{"formula": "CuGe2P3", "sg": "Imm2", "xc": "DFT (r2SCAN)", "volume of the conventional unit cell [Å³]": 229.6, "number of atoms in the cell": 12, "volume per atom [Å³]": 19.13}
{"formula": "gold", "xc": "DFT-PBE", "volume of the conventional unit cell (4 atoms) [Å³]": 72.74}
{"formula": "tungsten(V) oxytribromide", "sg": "C2/m", "xc": "DFT (r2SCAN)", "volume of the conventional unit cell (20 atoms) [Å³]": 542.0}
{"formula": "BaAl2Se2S2", "sg": "Fddd", "xc": "hybrid DFT (HSE06)", "volume of the conventional unit cell [Å³]": 6178, "number of atoms in the cell": 224}
{"formula": "Sr2SF2", "sg": "P-3m1", "xc": "DFT (r2SCAN)", "volume of the conventional unit cell (5 atoms) [Å³]": 103.4, "volume per atom [Å³]": 20.68}
{"formula": "ZrRuOsAl", "sg": "F-43m", "xc": "MACE-MPA-0 (machine-learned potential)", "volume of the conventional unit cell [Å³]": 252.8, "number of atoms in the cell": 16}
{"formula": "MgZnZr2O6", "sg": "Cm", "xc": "DFT-PBEsol", "volume of the conventional unit cell [Å³]": 218.4, "number of atoms in the cell": 20, "volume per atom [Å³]": 10.92}
{"formula": "AsPO5", "sg": "P212121", "xc": "hybrid DFT (HSE06)", "volume of the conventional unit cell [Å³]": 315.6, "number of atoms in the cell": 28, "volume per atom [Å³]": 11.27}
{"formula": "In4AlAs2Sb3", "sg": "Cm", "xc": "PBE+D3(BJ)", "volume of the conventional unit cell [Å³]": 627.3, "number of atoms in the cell": 20}
{"formula": "CuCd4As3", "sg": "P-6m2", "xc": "DFT-PBEsol", "volume of the conventional unit cell (Z = 1) [Å³]": 170.8, "volume per atom [Å³]": 21.35}
{"formula": "CuZn3SbO6", "sg": "R-3c", "xc": "DFT-PBE", "volume of the conventional unit cell (hexagonal axes) [Å³]": 849.9, "number of atoms in the cell": 66, "volume per atom [Å³]": 12.88}
{"formula": "C14H10N4", "sg": "P-1", "xc": "r2SCAN+rVV10", "volume of the conventional unit cell (Z = 1) [Å³]": 260.1}
{"formula": "CoSn", "sg": "Pm-3m", "xc": "SevenNet-l3i5 (machine-learned potential)", "volume of the conventional unit cell (Z = 1) [Å³]": 31.41}
{"formula": "MgZn8", "sg": "I4/mmm", "xc": "hybrid DFT (HSE06)", "volume of the conventional unit cell (18 atoms) [Å³]": 283.7, "volume per atom [Å³]": 15.76}
{"formula": "1T-HfS2", "sg": "P-3m1", "xc": "r2SCAN+rVV10", "volume of the conventional unit cell (Z = 1) [Å³]": 66.81, "volume per atom [Å³]": 22.27}
{"formula": "TiNi2Cu", "sg": "I-4m2", "xc": "SevenNet-l3i5 (machine-learned potential)", "volume of the conventional unit cell (8 atoms) [Å³]": 96.58, "volume per atom [Å³]": 12.07}